DFT results

ordered Sc0.5Ga0.5N (No. 156), +1.5% isotropic strain within the (0001) plane by PET-OMat-S (machine-learned potential) => energy relative to the unstrained cell 3.983 meV/atom, mean in-plane stress, positive in tension 3.140 GPa